{"formula": "R-3m Bi(0001) on P4/nmm BiOF(001)", "xc": "r2SCAN+rVV10", "shortest interatomic distance across the interface [Å]": 3.29, "interface dipole potential [eV]": -0.214}
{"formula": "cubic BiLiFr2Br6", "sg": "Fm-3m, No. 225", "xc": "HSE06", "theoretical direct gap E_g^dir [eV]": 4.10, "theoretical band-gap energy (incl. SOC) [eV]": 2.75, "theoretical smallest direct gap including spin–orbit coupling (SOC) [eV]": 3.14}
{"formula": "monoclinic TaAgO2F2", "sg": "P21/m, No. 11", "xc": "r²SCAN", "electron effective mass at 10° from [10−1] [m0]": 0.76, "effective electron mass in the b direction [m0]": 0.90, "electron effective mass at 20° from [101] [m0]": 1.2}
{"formula": "monoclinic CdBH5", "sg": "C2/c, No. 15", "case": "-0.5% equibiaxial strain in (001)", "xc": "LDA", "conduction-band effective mass [m0]": 0.55}
{"formula": "P63/mmc Mg(10-10) on Pnma Pt2Ge3(100)", "xc": "r2SCAN+rVV10", "shortest interatomic distance across the interface [Å]": 2.53}
{"formula": "LaCe3O4Br4", "sg": "Amm2", "xc": "r2SCAN+rVV10", "magnetic moment [μ_B/atom]": 0.25}
{"formula": "orthorhombic TaGaZn2N4", "sg": "Pmn21, No. 31", "xc": "r²SCAN", "tantalum 5d occupation number per atom": 2.8, "centroid of the occupied Ta 5d PDOS (E_VBM = 0) [eV]": -3.14, "nitrogen 2p occupation number per atom": 4.4, "centroid of the occupied N 2p PDOS (E_VBM = 0) [eV]": -2.52}
{"formula": "trigonal ScPbCsCl6", "sg": "P312, No. 149", "xc": "r2SCAN shifted to the HSE06 gap + SOC", "index of refraction at 589 nm for light polarized perpendicular to the c-axis": 1.80, "c-axis refractive index at 589 nm": 1.73}